formula; case; functional; magnetic moment [μB per atom]; experiment
B2 FeCo; +4.5% biaxial strain in the (110) plane; GGA-PBEsol; 2.3; unstrained FeCo (Pm-3m): saturation moment per atom 2.4 μB (nearly complete atomic order)